{"compound": "rhombohedral Tl₄Dy₃TmS₈", "space_group": "R3̄m", "method": "r²SCAN+rVV10 shifted to the HSE06 gap", "remark": "4f levels left out", "calculated excess of the optical onset over the energy gap [eV]": 1.30, "direct-transition absorption onset at α = 10 × 10⁴ cm⁻¹ [eV]": 3.72, "α_dir(589 nm) [per μm]": 0.00, "ideal solar cell efficiency η (thickness L = 0.5 μm, direct absorption) [%]": 1.4}
{"compound": "rhombohedral Li₄NdHo₃Se₈", "space_group": "R3̄m", "method": "r²SCAN shifted to the HSE06 gap", "remark": "4f levels left out", "calculated excess of the optical onset over the energy gap [eV]": 1.05, "direct-transition absorption onset at α = 10 × 10⁴ cm⁻¹ [eV]": 3.44, "α_dir(589 nm) [per μm]": 0.00, "ideal solar cell efficiency η (thickness L = 0.5 μm, direct absorption) [%]": 3.1}
{"compound": "monoclinic SnIrTe", "space_group": "P2₁", "method": "r²SCAN shifted to the HSE06 gap", "calculated excess of the optical onset over the energy gap [eV]": 0.30, "direct-transition absorption onset at α = 10 × 10⁴ cm⁻¹ [eV]": 1.39, "α_dir(589 nm) [per μm]": 33, "ideal solar cell efficiency η (thickness L = 0.5 μm, direct absorption) [%]": 22.5}
{"compound": "monoclinic K₃TiS₃", "space_group": "C2/m", "method": "r²SCAN+rVV10 shifted to the HSE06 gap", "calculated excess of the optical onset over the energy gap [eV]": 0.14, "direct-transition absorption onset at α = 10 × 10⁴ cm⁻¹ [eV]": 3.31, "α_dir(589 nm) [per μm]": 4.5, "ideal solar cell efficiency η (thickness L = 0.5 μm, direct absorption) [%]": 22.5}
{"compound": "monoclinic manganese disulfide (MnS₂)", "space_group": "C2/m", "method": "r²SCAN+rVV10 shifted to the HSE06 gap", "calculated excess of the optical onset over the energy gap [eV]": 0.70, "direct-transition absorption onset at α = 10 × 10⁴ cm⁻¹ [eV]": 1.68, "α_dir(589 nm) [per μm]": 33, "ideal solar cell efficiency η (thickness L = 0.5 μm, direct absorption) [%]": 12.7}
{"compound": "Cu2FeCrO4", "space_group": "P-3m1", "method": "r²SCAN+U shifted to the HSE06 gap", "calculated excess of the optical onset over the energy gap [eV]": 0.01, "direct-transition absorption onset at α = 10 × 10⁴ cm⁻¹ [eV]": 2.58, "α_dir(589 nm) [per μm]": 5.4, "ideal solar cell efficiency η (thickness L = 0.5 μm, direct absorption) [%]": 27.4}
{"compound": "triclinic CuCoAs₂O₇", "space_group": "P1", "method": "r²SCAN+U shifted to the HSE06 gap", "calculated excess of the optical onset over the energy gap [eV]": 0.07, "direct-transition absorption onset at α = 10 × 10⁴ cm⁻¹ [eV]": 3.11, "α_dir(589 nm) [per μm]": 0.00, "ideal solar cell efficiency η (thickness L = 0.5 μm, direct absorption) [%]": 7.6}
{"compound": "tetragonal tritin tetroxide (Sn₃O₄)", "space_group": "P4₂/mbc", "method": "r²SCAN shifted to the HSE06 gap", "calculated excess of the optical onset over the energy gap [eV]": 0.10, "direct-transition absorption onset at α = 10 × 10⁴ cm⁻¹ [eV]": 3.09, "α_dir(589 nm) [per μm]": 0.00, "ideal solar cell efficiency η (thickness L = 0.5 μm, direct absorption) [%]": 12.4}
{"compound": "triclinic C₁₂H₈Cl₂N₂O₅", "space_group": "P1̄", "method": "r²SCAN+rVV10 shifted to the HSE06 gap", "calculated excess of the optical onset over the energy gap [eV]": 0.97, "direct-transition absorption onset at α = 10 × 10⁴ cm⁻¹ [eV]": 3.46, "α_dir(589 nm) [per μm]": 0.00, "ideal solar cell efficiency η (thickness L = 0.5 μm, direct absorption) [%]": 3.0}
{"compound": "orthorhombic InSn₂SbSe₅", "space_group": "Cmc2₁", "method": "r²SCAN+rVV10 shifted to the HSE06 gap", "calculated excess of the optical onset over the energy gap [eV]": 0.19, "direct-transition absorption onset at α = 10 × 10⁴ cm⁻¹ [eV]": 1.79, "α_dir(589 nm) [per μm]": 36, "ideal solar cell efficiency η (thickness L = 0.5 μm, direct absorption) [%]": 27.3}
{"compound": "FrHgCmSe3", "space_group": "Cmcm", "method": "r²SCAN+rVV10 shifted to the HSE06 gap", "calculated excess of the optical onset over the energy gap [eV]": 0.08, "direct-transition absorption onset at α = 10 × 10⁴ cm⁻¹ [eV]": 3.31, "α_dir(589 nm) [per μm]": 0.00, "ideal solar cell efficiency η (thickness L = 0.5 μm, direct absorption) [%]": 16.1}
{"compound": "K2PbPuTe4", "space_group": "P2/m", "method": "r²SCAN+rVV10 shifted to the HSE06 gap", "calculated excess of the optical onset over the energy gap [eV]": 0.20, "direct-transition absorption onset at α = 10 × 10⁴ cm⁻¹ [eV]": 2.37, "α_dir(589 nm) [per μm]": 7.5, "ideal solar cell efficiency η (thickness L = 0.5 μm, direct absorption) [%]": 0.2}
{"compound": "monoclinic PbNiCo₃O₈", "space_group": "C2/m", "method": "r²SCAN+U shifted to the HSE06 gap", "calculated excess of the optical onset over the energy gap [eV]": 0.72, "direct-transition absorption onset at α = 10 × 10⁴ cm⁻¹ [eV]": 2.18, "α_dir(589 nm) [per μm]": 4.6, "ideal solar cell efficiency η (thickness L = 0.5 μm, direct absorption) [%]": 17.7}
{"compound": "Nb2Ni3S8", "space_group": "Pbam", "method": "r²SCAN shifted to the HSE06 gap", "calculated excess of the optical onset over the energy gap [eV]": 0.23, "direct-transition absorption onset at α = 10 × 10⁴ cm⁻¹ [eV]": 1.26, "α_dir(589 nm) [per μm]": 29, "ideal solar cell efficiency η (thickness L = 0.5 μm, direct absorption) [%]": 22.6}
{"compound": "Mg3SnTe4", "space_group": "P2/c", "method": "r²SCAN+rVV10 shifted to the HSE06 gap", "calculated excess of the optical onset over the energy gap [eV]": 0.76, "direct-transition absorption onset at α = 10 × 10⁴ cm⁻¹ [eV]": 2.06, "α_dir(589 nm) [per μm]": 16, "ideal solar cell efficiency η (thickness L = 0.5 μm, direct absorption) [%]": 11.8}
{"compound": "monoclinic K₃LiIrO₄", "space_group": "C2/c", "method": "r²SCAN shifted to the HSE06 gap", "calculated excess of the optical onset over the energy gap [eV]": 0.07, "direct-transition absorption onset at α = 10 × 10⁴ cm⁻¹ [eV]": 3.03, "α_dir(589 nm) [per μm]": 0.00, "ideal solar cell efficiency η (thickness L = 0.5 μm, direct absorption) [%]": 4.3}
{"compound": "RaTlBi", "space_group": "P3m1", "method": "r²SCAN+rVV10 shifted to the HSE06 gap", "calculated excess of the optical onset over the energy gap [eV]": 0.12, "direct-transition absorption onset at α = 10 × 10⁴ cm⁻¹ [eV]": 1.02, "α_dir(589 nm) [per μm]": 44, "ideal solar cell efficiency η (thickness L = 0.5 μm, direct absorption) [%]": 26.1}
{"compound": "trigonal TlRuTeO₆", "space_group": "P312", "method": "r²SCAN shifted to the HSE06 gap", "calculated excess of the optical onset over the energy gap [eV]": 0.22, "direct-transition absorption onset at α = 10 × 10⁴ cm⁻¹ [eV]": 2.15, "α_dir(589 nm) [per μm]": 7.6, "ideal solar cell efficiency η (thickness L = 0.5 μm, direct absorption) [%]": 26.4}
{"compound": "rhombohedral K₄La₃PuO₈", "space_group": "R3̄m", "method": "r²SCAN shifted to the HSE06 gap", "calculated excess of the optical onset over the energy gap [eV]": 0.14, "direct-transition absorption onset at α = 10 × 10⁴ cm⁻¹ [eV]": 6.15, "α_dir(589 nm) [per μm]": 0.00, "ideal solar cell efficiency η (thickness L = 0.5 μm, direct absorption) [%]": 7.2}
{"compound": "orthorhombic Cs₂MoC₂O₄S₅", "space_group": "Pna2₁", "method": "r²SCAN shifted to the HSE06 gap", "calculated excess of the optical onset over the energy gap [eV]": 0.03, "direct-transition absorption onset at α = 10 × 10⁴ cm⁻¹ [eV]": 2.83, "α_dir(589 nm) [per μm]": 0.00, "ideal solar cell efficiency η (thickness L = 0.5 μm, direct absorption) [%]": 12.5}
{"compound": "monoclinic Na₂TiV₂O₆", "space_group": "C2/m", "method": "r²SCAN+U shifted to the HSE06 gap", "calculated excess of the optical onset over the energy gap [eV]": 0.28, "direct-transition absorption onset at α = 10 × 10⁴ cm⁻¹ [eV]": 2.90, "α_dir(589 nm) [per μm]": 0.00, "ideal solar cell efficiency η (thickness L = 0.5 μm, direct absorption) [%]": 8.9}
{"compound": "monoclinic YbTaF₇", "space_group": "P2₁/m", "method": "r²SCAN shifted to the HSE06 gap", "calculated excess of the optical onset over the energy gap [eV]": 0.00, "direct-transition absorption onset at α = 10 × 10⁴ cm⁻¹ [eV]": 1.57}
{"compound": "RbLaCuO3", "space_group": "C2/m", "method": "r²SCAN shifted to the HSE06 gap", "calculated excess of the optical onset over the energy gap [eV]": 0.10, "direct-transition absorption onset at α = 10 × 10⁴ cm⁻¹ [eV]": 3.39, "α_dir(589 nm) [per μm]": 0.00, "ideal solar cell efficiency η (thickness L = 0.5 μm, direct absorption) [%]": 1.7}
{"compound": "rhombohedral ordered Hg₀.₂Cd₀.₈Se", "space_group": "R3m", "method": "r²SCAN+rVV10 shifted to the HSE06 gap", "calculated excess of the optical onset over the energy gap [eV]": 0.04, "direct-transition absorption onset at α = 10 × 10⁴ cm⁻¹ [eV]": 2.50, "α_dir(589 nm) [per μm]": 6.8, "ideal solar cell efficiency η (thickness L = 0.5 μm, direct absorption) [%]": 29.7}